First-principles data

r²SCAN run on Ga11 O4 Y2 (space group R-3m, #166) finished: cell volume V (hexagonal axes) = 892.5 Å³, number of formula units Z = 3
SevenNet-l3i5 (machine-learned potential) run on CeCoNiAs2 (space group P4/nmm) finished: cell volume V (Z = 2) = 162.8 Å³